DFT results

Compound, Space group, Functional, Energy of formation [eV per atom], experiment
Li2SrCaBr6, R3, r2SCAN+rVV10, -2.08, -
Ba3Zn2Si4, C2/m, r2SCAN, -0.49, -
orthorhombic HfCuAu2, #59, r2SCAN, -0.41, -
orthorhombic TaF5, #62, r2SCAN+rVV10, -3.46, "TaF5 (C2/m): formation enthalpy -1904 kJ/mol (298 K, fluorine bomb calorimetry)"
orthorhombic Mo2AlRh, #25, AM05, -0.17, -
Ba4SrFeW2O12, C2/m, r2SCAN+U, -2.82, -
CdPaI2F6, Cmmm, r2SCAN+rVV10, -2.83, -
tetragonal HfTiNbGa, #99, MACE-MPA-0 (machine-learned potential), -0.28, -
ScFe2Ge2, Pbcm, r2SCAN, -0.37, -
CoSb3, Im-3, PBE0, -0.14, formation enthalpy -67 kJ/mol (skutterudite)
orthorhombic MnSO4, #63, "BEEF-vdW, with its ensemble's spread", -1.47, formation enthalpy -251.2 kcal/mol (291 K)
rhombohedral SrAu4Ga2Al, #166, r2SCAN, -0.45, -